1. europium manganese oxide EuMn2O8 [P-3m1]: r2SCAN+rVV10 states at the Fermi level 0.43 per eV per atom
2. CaLa4Al5 intermetallic [P4/mmm]: DFT-r2SCAN states at the Fermi level 0.56 per eV per atom
3. Ti7Co3 [P63mc]: DFT-r2SCAN states at the Fermi level 0.97 per eV per atom
4. TaNb4Sn [C2/m]: DFT-r2SCAN states at the Fermi level 1.01 per eV per atom
5. lanthanum magnesium palladium phosphide La2MgPd3P4 [P-4m2]: DFT-r2SCAN states at the Fermi level 0.32 per eV per atom
6. ZrVMo14 [Cmmm]: DFT-r2SCAN states at the Fermi level 0.52 per eV per atom
7. Ti2Mn2IrPtAl2 [P-4m2]: DFT-r2SCAN states at the Fermi level 0.38 per eV per atom
8. Sr2IrSn2 [C2/m]: DFT-r2SCAN states at the Fermi level 0.58 per eV per atom
9. BaY2Mg3 intermetallic [P4/mmm]: DFT-r2SCAN states at the Fermi level 1.01 per eV per atom
10. AuZn8 intermetallic [I4/mmm]: DFT-r2SCAN states at the Fermi level 0.30 per eV per atom
11. lanthanum iodide LaI2 [I4/mmm]: r2SCAN+rVV10 states at the Fermi level 0.38 per eV per atom
12. Hf3Cu2 intermetallic [I4/mmm]: DFT-r2SCAN states at the Fermi level 0.66 per eV per atom